Computed values

- Cu2Cr3TeS4 in P6/mmm: r²SCAN enthalpy of formation -0.51 eV/atom
- MnIr4CuGe2 in P4/mmm: PET-OMat-S (machine-learned potential) (remark: not the ground state) enthalpy of formation -0.13 eV/atom
- LaPd4Ag in F-43m: r²SCAN enthalpy of formation -0.56 eV/atom
- CuBe2Cl6 in C2/c: r²SCAN+U+rVV10 enthalpy of formation -1.29 eV/atom
- Zn4MnSe4Te in I-4: PBEsol enthalpy of formation -0.52 eV/atom
- La2Ni3Sb4 in P-4m2: r²SCAN enthalpy of formation -0.77 eV/atom
- CuMgP2O7 in C2: r²SCAN enthalpy of formation -2.28 eV/atom
- InI in Cmcm: HSEsol enthalpy of formation -0.49 eV/atom [experimental value: formation enthalpy -116.3 kJ/mol (298 K)]
- Sr2RhTiO6 in C2/m: r²SCAN enthalpy of formation -2.66 eV/atom
- ordered Zn0.5Cd0.5SnAs2 in P1: PBEsol enthalpy of formation -0.11 eV/atom
- La6Cu5Al in Cmmm: r²SCAN enthalpy of formation -0.15 eV/atom
- ordered SrMgGe0.5Si0.5 in P4mm: r²SCAN enthalpy of formation -0.56 eV/atom